Simulation summary

Calculations on CCo$_3$In (Pm$\bar{3}$m, no. 221) with SOGGA yield a unit-cell volume (5 atoms) of 53.55 Å³ and a volume per atom of 10.71 Å³. With MEAM (force field), we obtain for Fe$_3$Mn$_2$ (C2/m, no. 12) a unit cell volume (10 atoms) of 119.4 Å³ and a volume per atom of 11.94 Å³. With PBE, we obtain for Al$_4$Ga$_4$Ni$_4$Y (I4/mmm, no. 139) a unit cell volume of 376.5 Å³ and a number of atoms in the cell of 26. Calculations on Hf$_5$N$_5$Zr (C2/m, no. 12) with r2SCAN yield a cell volume (22 atoms) of 279.4 Å³. With LDA, we obtain for Sn3C5 (P-43m) a unit cell volume of 98.63 Å³, a number of formula units Z of 1 and a volume per atom of 12.33 Å³. Calculations on RhLiRb2H6 (P-3m1) with r2SCAN+rVV10 yield a unit cell volume of 146.0 Å³ and a number of formula units Z of 1. Calculations on dittmarite-type KMnPO$_4$·H$_2$O with r2SCAN+U yield a volume of the unit cell of 230.4 Å³ and a number of atoms in the cell of 20. With r2SCAN, we obtain for Al$_2$CuPd (Fm$\bar{3}$m, no. 225) a cell volume V (Z = 4) of 217.4 Å³ and a volume per atom of 13.59 Å³.